Calculated properties

tetragonal B2AsP (P-4m2), As_{i}
functional: r²SCAN with HSE06 band edges
transition level above valence band (+1/0): 0.25 eV
transition level below conduction band (+1/0): 1.55 eV
transition level above valence band (0/-1): 1.04 eV
transition level below conduction band (0/-1): 0.76 eV

monoclinic SnBa2Te2S2 (P2_1/m)
functional: r²SCAN+rVV10
rms displacement at 298 K (Ba, a): 0.128 Å
rms displacement at 298 K (Ba, b): 0.128 Å
rms displacement at 298 K (Ba, c): 0.107 Å
rms displacement at 298 K (Sn, a): 0.108 Å
rms displacement at 298 K (Sn, b): 0.114 Å
rms displacement at 298 K (Sn, c): 0.108 Å

monoclinic La2SiO5 (lanthanum oxyorthosilicate) (C2/c)
functional: r²SCAN
electronic permittivity: 3.36
ionic permittivity: 9.93
refractive index: 1.83
birefringence: 0.049
reflectance below the gap: 0.086
electronic polarisability: 13.7 Å³ per formula unit
measured: La2SiO5 (P21/c): refractive index = 1.855 (at 589 nm, middle principal value)

monoclinic InSbSe4 (P2/m), at 600 K
functional: r²SCAN+rVV10
median speed (heat carriers along the best direction): 1.9 km/s
median lifetime (heat carriers along the best direction): 4.2 ps

rhombohedral Ga4InSb5 (R3m)
functional: r²SCAN+rVV10
electron mass (in the ab plane): 0.022 m_e
electron mass (along c): 0.032 m_e

orthorhombic Ga2InAuSr (Imm2)
functional: r²SCAN
electrons per atom (filled shells, Ga 4s): 1.2
band centre from the Fermi level (filled shells, Ga 4s): -6.18 eV
electrons per atom (filled shells, Ga 4p): 2.4
band centre from the Fermi level (filled shells, Ga 4p): -2.98 eV

Hf3ZrSi2Te2 (P3m1)
functional: HSE06
formation energy: -0.9 eV/atom

tetragonal AlIn2P2As (I-4m2)
functional: r²SCAN
lowest optical phonon at the zone centre (negative if imaginary): 59.69 cm⁻¹
mean lattice thermal conductivity at 300 K: 22.59 W/(m K)
lattice thermal conductivity across the c axis at 300 K: 25.95 W/(m K)
mean lattice thermal conductivity at 300 K with a single isotope of each element: 22.63 W/(m K)